{"formula": "Cs1 Cu1 O3 Se1", "sg": "P21/m", "xc": "r2SCAN", "net moment [μB/formula unit]": 0.00}
{"formula": "K2Pb2Se3", "sg": "I213", "xc": "r2SCAN+rVV10", "total spin moment per formula unit [μB]": 0.00}
{"formula": "C1 Cu1 Li1 O3", "sg": "Ibca", "xc": "r2SCAN", "magnetic moment [μB/formula unit]": 0.00}
{"formula": "Eu1 Tl3", "sg": "Pm-3m", "xc": "LDA", "remark": "other calculations of this phase find no net moment", "net moment per formula unit [μB]": 7.02}
{"formula": "La3MnAl3Si2", "sg": "P-62m", "xc": "r2SCAN", "total spin moment [μB/formula unit]": 0.00}
{"formula": "magnesium scandium sulfide (MgSc2S4)", "sg": "Fd-3m", "xc": "r2SCAN", "magnetic moment [μB/formula unit]": 0.00}
{"formula": "Cl4 Cu2 Pd1", "sg": "C2", "xc": "HSEsol", "net moment [μB/formula unit]": 0.00}
{"formula": "Ru1 Sc1 Sn1", "sg": "P-62m", "xc": "r2SCAN", "net moment per formula unit [μB]": 0.00}
{"formula": "Lu1 Pt1 Zn1", "sg": "Pnma", "xc": "r2SCAN+rVV10", "net magnetic moment [μB per formula unit]": 0.00}
{"formula": "I1 La2 Ni2", "sg": "C2/m", "xc": "r2SCAN+rVV10", "magnetic moment per formula unit [μB]": 0.00}
{"formula": "CuNbO4", "sg": "P21/c", "xc": "r2SCAN", "total magnetic moment [μB per formula unit]": 0.00}
{"formula": "Cs2 Np1 Se6 U2", "sg": "C2/m", "xc": "r2SCAN+rVV10", "total magnetic moment [μB per formula unit]": 9.00}
{"formula": "Cr4 La11 N20 Th1", "sg": "C2", "xc": "r2SCAN", "net moment m per formula unit [μB]": 0.00}
{"formula": "C6H23N3NiO7Te", "sg": "P-1", "xc": "rVV10+U", "remark": "another spin order may be lower", "net magnetic moment [μB/formula unit]": 2.00}
{"formula": "chloryl fluoride (ClO2F)", "sg": "P212121", "xc": "r2SCAN+rVV10", "magnetic moment per formula unit [μB]": 0.00}
{"formula": "Fe3 Ni4 Pt1", "sg": "Cmmm", "xc": "LDA", "remark": "another spin order may be lower", "total magnetic moment [μB per formula unit]": 11.00}
{"formula": "Lu3 O7 Ta1", "sg": "P1", "xc": "r2SCAN", "magnetic moment [μB per formula unit]": 0.00}
{"formula": "Ag1 Cl6 Cs1 Pt1", "sg": "F-43m", "xc": "LDA", "total spin moment [μB/formula unit]": 0.00}
{"formula": "BiAsO4", "sg": "I41/a", "xc": "r2SCAN", "total spin moment [μB per formula unit]": 0.00}
{"formula": "Lu2NbO5(OH)", "sg": "P21/c", "xc": "r2SCAN", "net magnetic moment [μB per formula unit]": 0.00}
{"formula": "C4 Na2 O8 Sn1", "sg": "C2/c", "xc": "r2SCAN", "net magnetic moment [μB/formula unit]": 0.00}
{"formula": "uranium trisilicide (USi3)", "sg": "Pm-3m", "xc": "r2SCAN", "remark": "in its own antiferromagnetic order", "net moment m per formula unit [μB]": 0.00}
{"formula": "Ge1 Rh1 Sr2", "sg": "P4/nmm", "xc": "r2SCAN", "net moment per formula unit [μB]": 0.00}
{"formula": "calcium pyrotantalate (Ca2Ta2O7)", "sg": "P21", "xc": "r2SCAN", "total magnetic moment per formula unit [μB]": 0.00}
{"formula": "Ga4 Mn5 Zn1", "sg": "P4/mmm", "xc": "LDA", "total spin moment per formula unit [μB]": 12.42}
{"formula": "Ag3(SO4)4", "sg": "P-1", "xc": "r2SCAN", "remark": "the magnetic order is undecided", "total spin moment per formula unit [μB]": 1.00}
{"formula": "monoclinic tungsten dioxide", "xc": "r2SCAN", "net magnetic moment [μB/formula unit]": 0.00}
{"formula": "FeMn2CoAl2", "sg": "I4/mmm", "xc": "HSEsol", "remark": "another spin order may be lower", "total spin moment per formula unit [μB]": 12.14}
{"formula": "monoclinic germanium arsenide", "xc": "r2SCAN+D4", "total spin moment per formula unit [μB]": 0.00}
{"formula": "VPd2", "sg": "Cmcm", "xc": "PBEsol", "remark": "other calculations of this phase find no net moment", "magnetic moment [μB/formula unit]": 0.61}
{"formula": "MnCoGe2O6", "sg": "C2/c", "xc": "r2SCAN", "remark": "another spin order may be lower", "net magnetic moment [μB/formula unit]": 8.0}
{"formula": "FeRh3AlGa", "sg": "I4/mmm", "xc": "LDA", "remark": "another spin order may be lower", "net moment [μB/formula unit]": 3.96}